Computed values

formula, symmetry, functional, result
Co5Pt, P4/mmm, r²SCAN, convex hull distance ΔE_hull 73 meV/atom; cohesive energy 4.89 eV/atom; D(EF) 0.77 per eV per atom; γ_bare 10.92 mJ/(mol K²); density 11.57 g/cm³; heat of formation with spin-orbit effects included -0.003 eV/atom
orthorhombic Br4CsTl2, No. 63, r2SCAN+rVV10, convex hull distance ΔE_hull 83 meV/atom; cohesive energy 2.75 eV/atom; D(EF) 0.51 per eV per atom; γ_bare 8.47 mJ/(mol K²); density 5.65 g/cm³; heat of formation with spin-orbit effects included -1.079 eV/atom
YNi4P2, R-3m, r²SCAN, convex hull distance ΔE_hull 80 meV/atom; cohesive energy 5.00 eV/atom; D(EF) 0.60 per eV per atom; γ_bare 9.94 mJ/(mol K²); density 6.94 g/cm³
cubic HfInPdRh, No. 216, r²SCAN, convex hull distance ΔE_hull 36 meV/atom; cohesive energy 5.34 eV/atom; D(EF) 0.57 per eV per atom; γ_bare 5.40 mJ/(mol K²); density 12.18 g/cm³; heat of formation with spin-orbit effects included -0.767 eV/atom
orthorhombic GaRbTe3Yb, No. 63, r2SCAN+rVV10, convex hull distance ΔE_hull 31 meV/atom; cohesive energy 3.43 eV/atom; D(EF) 0.71 per eV per atom; γ_bare 10.02 mJ/(mol K²); density 5.64 g/cm³; heat of formation with spin-orbit effects included -1.149 eV/atom
tetragonal Bi4SnSr2, No. 139, r2SCAN+rVV10, convex hull distance ΔE_hull 91 meV/atom; cohesive energy 3.04 eV/atom; D(EF) 0.45 per eV per atom; γ_bare 7.35 mJ/(mol K²); density 7.91 g/cm³; heat of formation with spin-orbit effects included -0.536 eV/atom
orthorhombic IrNbRhRu, No. 47, r²SCAN, convex hull distance ΔE_hull 3 meV/atom; cohesive energy 6.82 eV/atom; D(EF) 0.69 per eV per atom; γ_bare 6.48 mJ/(mol K²); density 13.93 g/cm³; heat of formation with spin-orbit effects included -0.497 eV/atom
monoclinic Ag4Ga2Mg3, No. 12, r²SCAN, convex hull distance ΔE_hull 27 meV/atom; cohesive energy 2.61 eV/atom; D(EF) 0.23 per eV per atom; γ_bare 4.95 mJ/(mol K²); density 6.64 g/cm³